DFT results

* LiTiPtTl (space group F-43m): PET-OMat-S (machine-learned potential) cell volume (16 atoms) 266.0 Å³, volume per atom 16.62 Å³
* Sc4Co2Pt (space group R-3m, #166): r2SCAN meta-GGA cell volume (hexagonal axes, Z = 3) 374.0 Å³, volume per atom 17.81 Å³
* D019 Fe3Ga (space group P63/mmc): r2SCAN meta-GGA cell volume 97.12 Å³, number of formula units Z 2
* Cd2Zn2S3Se (space group Pmm2, #25): AM05 cell volume 183.2 Å³, number of atoms in the cell 8
* Y3Au2Ag3 (space group P-62m, #189): r2SCAN meta-GGA cell volume 181.3 Å³, number of formula units Z 1, volume per atom 22.66 Å³
* HfZrN2 (space group P4/mmm, #123): r2SCAN meta-GGA cell volume (4 atoms) 47.08 Å³, volume per atom 11.77 Å³
* Na2NiBeGa4As3 (space group R3m): r2SCAN meta-GGA cell volume (hexagonal axes, Z = 3) 629.3 Å³
* ScFe2BiO6 (space group R3, #146): SevenNet-0 (machine-learned potential) cell volume (hexagonal axes) 362.6 Å³, number of atoms in the cell 30